| Formula | Symmetry | Case | Functional | Transition level above valence band (+2/+1) [eV] | Transition level below conduction band (+2/+1) [eV] | Transition level above valence band (+1/0) [eV] | Transition level below conduction band (+1/0) [eV] | Transition level above valence band (0/-1) [eV] | Transition level below conduction band (0/-1) [eV] |
|---|---|---|---|---|---|---|---|---|---|
| orthorhombic CdBeS2 | Pna2_1, orthorhombic | antisite S on the Cd sublattice | DD-RSH-CAM | 0.27 | 3.88 | 1.34 | 2.81 | 2.18 | 1.97 |